First-principles data

[r2SCAN] rhombohedral Pd3Pt2Cu6 [R-3m, #166]: energy above hull = 37 meV/atom, cohesive energy = 4.39 eV/atom, states at Fermi level = 0.41 per eV per atom, unenhanced Sommerfeld coefficient = 10.8 mJ/(mol K²), density = 12.37 g/cm³, formation energy with spin-orbit coupling = -0.104 eV/atom
[r2SCAN] CrRh2Au [P4/mmm]: energy above hull = 82 meV/atom, cohesive energy = 4.50 eV/atom, states at Fermi level = 0.80 per eV per atom, unenhanced Sommerfeld coefficient = 7.52 mJ/(mol K²), density = 13.02 g/cm³, formation energy with spin-orbit coupling = -0.060 eV/atom
[r2SCAN] Zr2Cu [C2/m]: energy above hull = 45 meV/atom, cohesive energy = 5.17 eV/atom, states at Fermi level = 0.93 per eV per atom, unenhanced Sommerfeld coefficient = 6.54 mJ/(mol K²), density = 6.99 g/cm³
[r2SCAN] orthorhombic Ti4VIr5 [Pmmm, #47]: energy above hull = 46 meV/atom, cohesive energy = 6.76 eV/atom, states at Fermi level = 0.56 per eV per atom, unenhanced Sommerfeld coefficient = 13.1 mJ/(mol K²), density = 13.68 g/cm³, formation energy with spin-orbit coupling = -0.856 eV/atom
[r2SCAN] tetragonal LaAu2AlSn [P4/nmm, #129]: energy above hull = 0.0 meV/atom, cohesive energy = 4.30 eV/atom, states at Fermi level = 0.36 per eV per atom, unenhanced Sommerfeld coefficient = 4.25 mJ/(mol K²), density = 10.01 g/cm³, formation energy with spin-orbit coupling = -0.795 eV/atom
[r2SCAN] orthorhombic SrAg2InGe [Imm2, #44]: energy above hull = 21 meV/atom, cohesive energy = 3.12 eV/atom, states at Fermi level = 0.38 per eV per atom, unenhanced Sommerfeld coefficient = 4.55 mJ/(mol K²), density = 6.97 g/cm³
[r2SCAN] orthorhombic Mo3Cr5 [Cmmm, #65]: energy above hull = 64 meV/atom, cohesive energy = 4.23 eV/atom, states at Fermi level = 0.20 per eV per atom, unenhanced Sommerfeld coefficient = 3.84 mJ/(mol K²), density = 7.98 g/cm³
[r²SCAN+rVV10] monoclinic Ba3Zn2Sb4 [C2/m, #12]: energy above hull = 97 meV/atom, cohesive energy = 3.20 eV/atom, states at Fermi level = 0.29 per eV per atom, unenhanced Sommerfeld coefficient = 6.12 mJ/(mol K²), density = 5.98 g/cm³, formation energy with spin-orbit coupling = -0.842 eV/atom
[r²SCAN+U] monoclinic Ca2MnScO6 [P21/c, #14]: energy above hull = 77 meV/atom, states at Fermi level = 0.76 per eV per atom, unenhanced Sommerfeld coefficient = 17.9 mJ/(mol K²), density = 4.03 g/cm³
[r2SCAN] tetragonal VRh8 [I4/mmm, #139]: energy above hull = 3 meV/atom, cohesive energy = 5.55 eV/atom, states at Fermi level = 0.94 per eV per atom, unenhanced Sommerfeld coefficient = 19.89 mJ/(mol K²), density = 11.85 g/cm³
[r2SCAN] tetragonal MgPd12Al3 [P4/mmm, #123]: energy above hull = 40 meV/atom, cohesive energy = 4.42 eV/atom, states at Fermi level = 0.78 per eV per atom, unenhanced Sommerfeld coefficient = 29.4 mJ/(mol K²), density = 9.77 g/cm³
[r²SCAN+rVV10] monoclinic Na2UHf2Se6 [C2/m, #12]: energy above hull = 39 meV/atom, cohesive energy = 4.95 eV/atom, states at Fermi level = 0.34 per eV per atom, unenhanced Sommerfeld coefficient = 8.8 mJ/(mol K²), density = 6.72 g/cm³, formation energy with spin-orbit coupling = -1.499 eV/atom
[r2SCAN] tetragonal Ti5TaCo4 [P4/mmm, #123]: energy above hull = 17 meV/atom, cohesive energy = 5.34 eV/atom, states at Fermi level = 0.68 per eV per atom, unenhanced Sommerfeld coefficient = 16.0 mJ/(mol K²), density = 7.68 g/cm³, formation energy with spin-orbit coupling = -0.313 eV/atom
[r2SCAN] tetragonal RhPd5 [P4/mmm, #123]: energy above hull = 23 meV/atom, cohesive energy = 4.30 eV/atom, states at Fermi level = 1.13 per eV per atom, unenhanced Sommerfeld coefficient = 15.96 mJ/(mol K²), density = 11.84 g/cm³
[r2SCAN] rhombohedral W2Mn3Fe [R-3m, #166]: energy above hull = 142 meV/atom, cohesive energy = 4.91 eV/atom, states at Fermi level = 0.73 per eV per atom, unenhanced Sommerfeld coefficient = 10.32 mJ/(mol K²), density = 12.7 g/cm³, formation energy with spin-orbit coupling = 0.147 eV/atom
[r2SCAN] tetragonal Ba2InGa [P4/mmm, #123]: energy above hull = 89 meV/atom, cohesive energy = 2.77 eV/atom, states at Fermi level = 0.07 per eV per atom, unenhanced Sommerfeld coefficient = 0.64 mJ/(mol K²), density = 5.16 g/cm³